Simulation summary

formula	symmetry	method	result
monoclinic CdSnO2	P2_1/m	MACE-MPA-0+D3(BJ) (machine-learned potential)	volume of the unit cell (8 atoms) 134.6 Å³; volume per atom 16.83 Å³
tetragonal Ga2BeSe4	I-4	PBE	volume of the unit cell 322.0 Å³; number of atoms in the cell 14
tetragonal Bi2In5Te	I4/mcm	r2SCAN+rVV10	volume of the unit cell 911.4 Å³; number of atoms in the cell 32
monoclinic MnTe2S6	C2/m	r2SCAN+rVV10	volume of the unit cell (Z = 2) 413.3 Å³; volume per atom 22.96 Å³